DFT results

At the DFT-r2SCAN level, monoclinic Fe3Pd8 (space group C2/m, monoclinic) shows a d_NN(Pd–Pd) of 2.66 Å and a d_NN(Fe–Pd) of 2.67 Å.
According to DFT-r2SCAN, orthorhombic Ca3In2Al (space group Cmmm, orthorhombic) has a d_NN(Ca–Al) of 3.25 Å and a d_NN(Ca–In) of 3.28 Å.
At the DFT-r2SCAN level, BaCePd2As2 (space group P-3m1) shows a d_NN(Pd–As) of 2.53 Å, a d_NN(Ce–As) of 3.16 Å and a d_NN(Ba–Pd) of 3.45 Å.
According to DFT-r2SCAN, tetragonal YSc2Zn3 (space group P4/mmm, tetragonal) has a d_NN(Sc–Zn) of 2.88 Å and a d_NN(Y–Zn) of 3.08 Å.
At the DFT-r2SCAN level, orthorhombic Sc3Zr2In3 (space group Immm, orthorhombic) shows a d_NN(Zr–In) of 3.09 Å and a d_NN(Sc–In) of 3.10 Å.
At the r2SCAN+rVV10 level, insizwaite (platinum dibismuthide) shows a d_NN(Pt–Bi) of 2.78 Å.
According to DFT-r2SCAN, monoclinic K2PO4 (space group P2_1/c, monoclinic) has a d_NN(O–O) of 1.49 Å, a d_NN(P–O) of 1.51 Å and a d_NN(K–O) of 2.66 Å.
At the DFT-r2SCAN level, cubic boron monoarsenide (space group F-43m, cubic) shows a d_NN(B–As) of 2.07 Å.
According to DFT-r2SCAN, monoclinic NaCdF4 (space group P2_1/c, monoclinic) has a d_NN(Cd–F) of 2.05 Å and a d_NN(Na–F) of 2.27 Å.
According to DFT-r2SCAN, cubic VFeNiAl (space group F-43m, cubic) has a d_NN(Fe–Al) of 2.49 Å, a d_NN(V–Fe) of 2.49 Å and a d_NN(V–Ni) of 2.49 Å.
According to DFT-r2SCAN, Hf4AuSnN2 (space group P-6m2) has a d_NN(Hf–N) of 2.24 Å, a d_NN(Hf–Au) of 2.89 Å and a d_NN(Hf–Sn) of 3.02 Å.
At the DFT-r2SCAN level, Ni2ZnP2 (space group C2/m) shows a d_NN(P–P) of 2.22 Å, a d_NN(Ni–P) of 2.26 Å and a d_NN(Ni–Zn) of 2.56 Å.
At the DFT-r2SCAN level, Eu2Y3S6 (space group C2/m) shows a d_NN(Y–S) of 2.75 Å and a d_NN(Eu–S) of 2.90 Å.
At the DFT-r2SCAN level, orthorhombic Ag2Au6Sb (space group Cmmm, orthorhombic) shows a d_NN(Au–Au) of 2.70 Å, a d_NN(Au–Sb) of 2.79 Å and a d_NN(Ag–Ag) of 2.90 Å.
According to DFT-r2SCAN, triclinic La3NiSiS7 (space group P1, triclinic) has a d_NN(Si–S) of 2.10 Å, a d_NN(Ni–S) of 2.23 Å and a d_NN(La–S) of 2.85 Å.
At the DFT-r2SCAN level, Sc3Pt2In (space group P4/mmm) shows a d_NN(Sc–Pt) of 2.81 Å and a d_NN(Sc–In) of 3.14 Å.